## Ta5Si3 (110)/In2Se3 (10-10) stack
r2SCAN+rVV10 results
shortest distance across: 2.54 Å
interface dipole: -1.02 eV

## Sr4Ag3AuBi4 (space group Cm, #8)
vdW-DF-cx results
remark: doubtful: it includes the strain energy of another functional's geometry
formation energy: -0.6 eV/atom

## Hf2Ta2C3 (space group R3m, #160), (11-20) facet, 4.8-Å-thick slab
BEEF-vdW results
calculated band gap: 0.0 eV

## monoclinic zirconia, interstitial Ca diffusion, doubly positive
r2SCAN results
remark: this method missed its lab check
migration barrier (within the (-1 0 2) plane): 2.18 eV

## RbYO2 (space group R-3m, #166)
r2SCAN results
lattice thermal conductivity along a at 300 K by the Boltzmann equation in r2SCAN: 9.15 W/(m K)
lattice thermal conductivity along b at 300 K by the Boltzmann equation in r2SCAN: 9.15 W/(m K)
lattice thermal conductivity along c at 300 K by the Boltzmann equation in r2SCAN: 4.78 W/(m K)
free path beyond which half of the heat is carried at 300 K by the Boltzmann equation in r2SCAN: 14.7 nm
mean lattice thermal conductivity with one isotope of each element at 300 K by the Boltzmann equation in r2SCAN: 7.75 W/(m K)
share of the heat-carrying phonons' scattering that is by four-phonon collisions at 300 K by the Boltzmann equation in r2SCAN: 13.1 %

## NiCu3Ga4Al4 (space group R3m, #160)
r2SCAN results
redness a* less yellowness b*: 4.0

## I-42d SiO2(100) on P-4m2 AlGaAs2(100) [zincblende (110)]
r2SCAN+rVV10 results
shortest distance across: 1.73 Å

## ScZn17Al (space group R3m)
r2SCAN results
field gradient Vzz (Sc): 0.97 ×10²¹ V/m²
field gradient's asymmetry (Sc): 0.00
quadrupole coupling size (Sc): 5.14 MHz
highest NQR line (Sc): 1.10 MHz
field gradient Vzz (Al): 0.38 ×10²¹ V/m²
field gradient's asymmetry (Al): 0.00

## Sc4AlN3 (space group P63/mmc, #194)
r2SCAN results
formation energy: -1.7 eV/atom

## La2CoTi3O10 (space group I-4m2)
r2SCAN+U and HSE06 results
electronic permittivity: 4.85
ionic permittivity: 54.0
refractive index: 2.20
birefringence: 0.042
reflectance below the gap: 0.141
electronic polarisability: 26.6 Å³ per formula unit

## Zr2Pd3Zn2 (space group C2/m)
r2SCAN results
mean Bader basin volume (Zr): 14.5 Å³
mean Bader basin volume (Pd): 20.0 Å³
mean Bader basin volume (Zn): 15.0 Å³

## Bi2FePd3O8 (space group P-1), at 300 K
r2SCAN+U results
remark: metallic, and in good metals electrons carry most of the heat; the lattice part leaves out scattering by electrons, so may be too high
lattice thermal conductivity within one 100 nm grain (a): 2.5 W/(m K)
lattice thermal conductivity within one 100 nm grain (b): 3.5 W/(m K)
lattice thermal conductivity within one 100 nm grain (c): 3.1 W/(m K)

## Ag2GaBSe4 (space group I-4, #82), holes in the valence band
HSE06 + SOC results
highest power factor over relaxation time (300 K): 24 ×10¹⁰ W/(m K² s)
highest power factor over relaxation time (600 K): 50 ×10¹⁰ W/(m K² s)
highest power factor over relaxation time (900 K): 64 ×10¹⁰ W/(m K² s)

## Fe13Ge2 (space group P-1), (011) surface
r2SCAN results
surface energy: 2.1 J/m2

## V2CrFe (space group P4/mmm, #123)
r2SCAN results
remark: metallic, and in good metals electrons carry most of the heat
bulk over shear modulus: 1.19
longitudinal sound speed: 5.94 km/s
transverse sound speed: 3.74 km/s
mean sound speed: 4.12 km/s
Debye temperature: 526 K
minimum lattice thermal conductivity: 1.4 W/(m K)

## CsLiHgTe2 (space group I-4m2), Hg on Li's site
HSE06 results
remark: further charges may be stable
transition level above valence band (+1/0): 1.49 eV
transition level below conduction band (+1/0): 0.01 eV